DFT-r2SCAN predicts that MgTa3N4 (space group P-3m1, trigonal) has a total magnetic moment of 0.00 μB/formula unit.